Computed values

At the DFT (r2SCAN) level, In2AgAsS2 (space group I-4m2) shows a unit-cell volume of 310.9 Å³ and a number of atoms in the cell of 12.

According to DFT-PBEsol, TiRb2Cl5 (space group P4/mmm) has a unit-cell volume of 238.0 Å³ and a number of formula units Z of 1.